DFT results

At the HSE06@PBE level, alpha-KHF2 (+0.75% [100] uniaxial strain) shows a computed electronic band gap of 9.10 eV.
At the PBEsol level, L10 TiGa (P4/mmm) shows an E_f of -0.52 eV/atom.
According to r2SCAN, LiThMnGe2 (P4_2/mmc, tetragonal) has a largest atom-resolved magnetic moment of 3.63 Bohr magnetons, a saturation magnetization of 0.43 T, a magnitude of the spin polarisation P at the Fermi energy of 17 % and an energy advantage of parallel spin alignment over the best alternative arrangement of 52.8 meV per magnetic atom.
At the PBE+D3(BJ) level, an isolated sheet of rhombohedral Bi2Se3 (R-3m, rhombohedral) (2-layer) shows a cleaving energy of 0.41 J m-2.
At the HSEsol level, Ag4MgSnTe4 (P4mm, tetragonal) shows a crystallographic density D_x of 7.42 g cm⁻³.
At the r2SCAN level, LiTiPt2 (Fm-3m, cubic) shows an atomic volume of 14.3 A^3/atom.
At the r2SCAN+U level, Li2Ni3RuO8 (C2/m, monoclinic) shows an E_f of -1.33 eV/atom.
At the PET-MAD, harmonic (on a structure that the potential relaxed and DFT didn't) level, KLiHfSe3 (Cmcm) shows a MLIP-predicted lowest ω_opt(Γ) (< 0 if imaginary) of 39 cm^-1, an ω_max(Γ) (MLIP, no LO-TO splitting) of 453 cm^-1, a phonon ω_min over cell-doubling q (ML potential, < 0 if imaginary) of 21 cm^-1, a wavenumber of the largest imaginary mode from a machine-learned force field (written as negative, 0 if absent) of 0 cm^-1, an upper limit of the phonon spectrum predicted by an ML potential of 457 cm^-1 and an average vibrational frequency calculated with a machine-learned force field of 170 cm^-1.
According to r2SCAN, substitutional As on the Te site (next to 3 W) in WMoS3Te (P3m1, trigonal) (x_As = 16.7%) has a computed energy gap between occupied and unoccupied states of 0.000 eV.
At the r2SCAN level, Yb2SnH2 (I4/mmm, tetragonal) shows a crystallographic density D_x of 8.82 g cm⁻³, a ΔE vs. competing phases of -69 meV atom⁻¹, a cohesive energy E_c of 3.19 eV/atom and a density of states at the Fermi energy of 1.56 per eV per atom.
At the GW (G₀W₀@r2SCAN) level, Na5Li4Ta3S12 (P2/c) shows a computed electronic band gap of 3.01 eV.
According to r2SCAN, LiAgF3 (Pnma, orthorhombic) has an atomic volume of 13.1 A^3/atom.
According to r2SCAN+rVV10, ZnHfN2 (P63mc) has an atomic volume of 12.0 A^3/atom.
At the r2SCAN+rVV10 level, cotunnite-type SrCl2 (Pnma) shows a self-trapping energy E_ST of a hole of 0.95 eV, a separation between the STH level and the top of the valence band of 2.74 eV and an activation energy for hole hopping of 0.32 eV.
At the r2SCAN level, Na2CrO2 (P2_1/m, monoclinic) shows an E_f of -1.71 eV/atom.
According to EAM (force field), Ag (Fm-3m) has an isotropic aggregate V_P of 3.707 km s⁻¹, a polycrystalline transverse sound velocity of 1.688 km s⁻¹ and a Debye temperature from elastic constants of 219.9 K. Experimentally, Ag (Fm-3m) has a longitudinal speed of sound of 3704 m/s (isotropic, derived from tabulated elastic moduli), a transverse speed of sound of 1.59 km/s (polycrystal, 293 K) and a Debye temperature of 225 K (fcc).
At the a calculation of masses (PBEsol's bands fitted to HSE06's, with spin-orbit coupling) level, cinnabar (HgS) (carriers: electrons) shows a HSE06 minimum direct CB1–CB2 splitting near the CBM of 1.75 eV.
According to r2SCAN, OsSeS (Pca2_1, orthorhombic) has an elastic shear modulus of 132.1 GPa and a Young's modulus (Y) of 321 GPa.
At the r2SCANh level, Ac2TiO2N2 (I4/mmm, tetragonal) shows a computed lowest direct bandgap of 1.41 eV, a crystallographic density D_x of 8.89 g cm⁻³ and a ΔE vs. competing phases of 1 meV atom⁻¹.
According to r2SCAN+U, Co2F7 (P1, triclinic) (remark: the magnetic order is undecided) has a largest atom-resolved magnetic moment of 2.93 Bohr magnetons, a saturation magnetization of 0.52 T and an energy advantage of parallel spin alignment over the best alternative arrangement of 0.0 meV per magnetic atom.
According to PBEsol, Nb2ZrC3 (P-3m1, trigonal) (keeping the Hf2ZrC3 lattice) has an average DOS within approximately ±0.2 eV of the Fermi level of 0.325 states/eV per atom, a directionally averaged bare plasma frequency of 5.168 eV, a Drude ħω_p (ab-plane component) of 5.258 eV, an unscreened plasma frequency along c of 4.985 eV, a ρ_0λ averaged over transport directions of 11.88 10⁻¹⁶ Ω m² and an in-plane ρλ product of 11.54 10⁻¹⁶ Ω m².
At the r2SCAN, of the electrons alone, at long wavelengths level, Cd3I4Br2 (Pmmn, orthorhombic) shows a n_max − n_min of 0.134 and a refractive index of 2.123.
At the PET-OMAD-S (machine-learned potential) level, ordered K0.75Li0.25 (Fm-3m, cubic) shows a highest Γ-point phonon frequency of the simulation cell of 150.6 cm^-1 and a mixing enthalpy (reference states: K and Li, both in space group Im-3m) of 92.99 meV atom⁻¹.
According to HSE06@PBE, an isolated sheet of Bi3SbSe6 has a computed electronic band gap of 1.23 eV.